| compound | space group | method | width of hyperbolic range [eV] | mean interband ε2 from 800 to 2500 nm |
|---|---|---|---|---|
| FeNiPt2 | P4/mmm | r2SCAN meta-GGA | 0.00 | 34 |